| formula | space group | functional | vib. entropy (50 K) [J/(mol K)] | vib. entropy (100 K) [J/(mol K)] | vib. entropy (200 K) [J/(mol K)] | vib. entropy (298 K) [J/(mol K)] | vib. entropy (600 K) [J/(mol K)] | vib. entropy (1000 K) [J/(mol K)] |
|---|---|---|---|---|---|---|---|---|
| BaMn2O4(O2)2 | #70 | r2SCAN | 23 | 65 | 148 | 220 | 380 | 512 |
| Ti4Cu2O | #227 | r2SCAN | 7.0 | 39.9 | 114.1 | 171.5 | 285.6 | 373.1 |
| LaCr4Se8 | #166 | r2SCAN | 57 | 168 | 346 | 465 | 686 | 850 |
| ZrSeS | P3m1 | r²SCAN+rVV10 | 10.2 | 31.5 | 69.6 | 96.3 | 146.4 | 184.2 |
| Rb2Al2Sb2O7 | #164 | r2SCAN | 42 | 113 | 229 | 320 | 512 | 668 |
| HfZrGa | #69 | r2SCAN | 11.4 | 39.3 | 81.9 | 110.1 | 161.1 | 199.2 |
| Sr5Sn2P6 | #55 | r²SCAN+rVV10 | 48 | 152 | 324 | 441 | 659 | 823 |
| Mg2GeO4 | Imma | r2SCAN | 2.1 | 14.0 | 54.6 | 97.3 | 198.1 | 282.1 |
| ordered Cd0.8Zn0.2Se | #160 | r²SCAN+rVV10 | 16.8 | 37.0 | 66.0 | 84.8 | 118.8 | 144.2 |
| Ag2TiSnS4 | #31 | r2SCAN | 67.2 | 139.2 | 244.0 | 315.2 | 448.8 | 549.6 |
| Mg2MnAl3S8 | R-3m | r2SCAN | 18 | 80 | 223 | 337 | 564 | 739 |
| FeScIrO6 | #163 | r²SCAN+U | 7.2 | 33.3 | 98.1 | 158.4 | 292.5 | 401.4 |
| Hg3HfSe2Cl6 | P21/c | r²SCAN+rVV10 | 108 | 228 | 398 | 509 | 713 | 865 |
| MnSc2S4 | C2/m | r2SCAN | 11.9 | 49.7 | 130.2 | 190.4 | 305.9 | 393.4 |
| Sr3ZnCoO6 | #15 | r²SCAN+U | 14 | 62 | 162 | 244 | 417 | 552 |
| ZnBeTe2 | #8 | r²SCAN+rVV10 | 19.2 | 50.8 | 99.6 | 134.0 | 199.6 | 249.6 |
| Sc4OsCl4 | #15 | r2SCAN | 18.9 | 79.2 | 193.5 | 273.6 | 424.8 | 538.2 |
| InGa3N4 | P-43m | r2SCAN | 7.2 | 33.6 | 90.4 | 141.6 | 257.6 | 353.6 |
| B2 MnNi | Pm-3m | r2SCAN | 2.2 | 13.0 | 36.6 | 54.2 | 87.4 | 112.6 |
| orthorhombic BeSiN2 | #33 | r2SCAN | 0.4 | 2.0 | 12.8 | 28.4 | 75.2 | 120.4 |
| RhF4 | #14 | r²SCAN+rVV10 | 9.0 | 30.5 | 74.5 | 111.0 | 187.5 | 248.5 |
| MnSc2ZrS6 | #146 | r2SCAN | 21 | 82 | 200 | 287 | 453 | 578 |
| Ca(N3)2 | #70 | r2SCAN | 7.7 | 35.7 | 91.7 | 134.4 | 225.4 | 302.4 |
| NbBO4 | #141 | r2SCAN | 1.2 | 9.0 | 36.6 | 66.0 | 143.4 | 212.4 |